Calculated properties

1. La₂ScAl (P2₁/m): DFT (r2SCAN) volume per atom 28.5 Å3/atom
2. Pb2CGe (R3m), (11-20) surface, 4.0 Å film: DFT (r2SCAN) surface EA 3.98 eV